We ran r²SCAN+rVV10 on triclinic C₁₂H₁₂Ho₂N₂O₁₆ in P1̄, no. 2 and found that its occupation n_2p per C atom is 2.2, its DOS-weighted average of E − E_VBM over occupied C 2p states is -5.60 eV, its occupation n_2p per O atom is 4.7 and its DOS-weighted average of E − E_VBM over occupied O 2p states is -3.27 eV. When triclinic K₄TiO₄ in P1̄, no. 2 is calculated with r²SCAN, the occupation n_3p per K atom is 6.0, the DOS-weighted average of E − E_VBM over occupied K 3p states is -12.29 eV, the occupation n_3d per Ti atom is 2.1, the DOS-weighted average of E − E_VBM over occupied Ti 3d states is -1.63 eV, the occupation n_2p per O atom is 5.1 and the DOS-weighted average of E − E_VBM over occupied O 2p states is -1.01 eV. When orthorhombic TiTaB in Cmcm, no. 63 is calculated with r²SCAN, the occupation n_3d per Ti atom is 2.8, the titanium 3d band centre (filled states only, Fermi level at zero) is -1.79 eV, the occupation n_5d per Ta atom is 4.0, the tantalum 5d band centre (filled states only, Fermi level at zero) is -1.81 eV, the occupation n_2p per B atom is 2.6 and the boron 2p band centre (filled states only, Fermi level at zero) is -3.51 eV. When monoclinic Cd₃Ge₅Cl₁₆ in Cm, no. 8 is calculated with r²SCAN+rVV10, the occupation n_4d per Cd atom is 10, the DOS-weighted average of E − E_VBM over occupied Cd 4d states is -7.54 eV, the occupation n_4s per Ge atom is 1.9, the DOS-weighted average of E − E_VBM over occupied Ge 4s states is -5.46 eV, the occupation n_4p per Ge atom is 1.5 and the occupation n_3p per Cl atom is 5.5.